DFT results

NdAuGa3 in I4mm
functional: r2SCAN
logarithmic average phonon frequency ω_log in r2SCAN: 9.9 meV
r2SCAN London penetration depth λ_L in the clean limit: 52 nm
coherence length ξ of the defect-free superconductor calculated with the r2SCAN functional: 7331 nm
λ⟨ω²⟩ (r2SCAN): 65 meV²